Calculated properties

We ran BSE on r2SCAN on AgAlSeS in Cc, monoclinic and found that its S K-edge XLD is 0.09 Mb and its BSE core-exciton binding energy of the first S K-edge peak is -1.0 eV.